Computed values

With r²SCAN, we obtain for Th$_{2}$Ni$_{2}$Bi (No. 127) a volume of the conventional unit cell (Z = 2) of 222.5 Å³.
Calculations on Cd$_{3}$SeTe$_{2}$ (No. 187) with MACE-MPA-0 (machine-learned potential) yield a volume of the conventional unit cell of 164.2 Å³, a number of formula units Z of 1 and a volume per atom of 27.37 Å³.
Calculations on Mg$_{2}$YPO$_{2}$ (No. 139) with PBEsol yield a volume of the conventional unit cell (12 atoms) of 176.3 Å³ and a volume per atom of 14.69 Å³.
With GFN1-xTB (tight binding), we obtain for bcc elemental ruthenium a volume of the conventional unit cell (2 atoms) of 30.33 Å³ and a volume per atom of 15.16 Å³.
Calculations on (NO$_{2}$)$_{8}$NbSb$_{7}$F$_{48}$ (No. 71) with optB86b-vdW yield a volume of the conventional unit cell of 2198 Å³, a number of atoms in the cell of 160 and a volume per atom of 13.74 Å³.
Calculations on BaCaHgSb2 (Cmc21) with r²SCAN yield a volume of the conventional unit cell (20 atoms) of 665.0 Å³.
Calculations on RbKLi$_{2}$Se$_{2}$ (No. 99) with PET-OMat-S+D3(BJ) (machine-learned potential) yield a volume of the conventional unit cell of 146.8 Å³, a number of formula units Z of 1 and a volume per atom of 24.46 Å³.
With HSE06, we obtain for Ta$_{2}$P$_{3}$ (No. 187) a volume of the conventional unit cell of 83.37 Å³ and a number of formula units Z of 1.
Calculations on TiRh$_{3}$ (No. 221) with MACE-MPA-0 (machine-learned potential) yield a volume of the conventional unit cell (Z = 1) of 57.64 Å³ and a volume per atom of 14.41 Å³.
With r2SCAN+rVV10, we obtain for RbAlTiO$_{4}$ (No. 33) a volume of the conventional unit cell (Z = 4) of 464.2 Å³.
With r²SCAN, we obtain for Lu$_{3}$Co$_{13}$B$_{2}$ (No. 65) a volume of the conventional unit cell of 450.4 Å³, a number of formula units Z of 2 and a volume per atom of 12.51 Å³.
With PBEsol, we obtain for Hf$_{5}$Fe$_{4}$Al (No. 123) a volume of the conventional unit cell of 155.9 Å³ and a number of atoms in the cell of 10.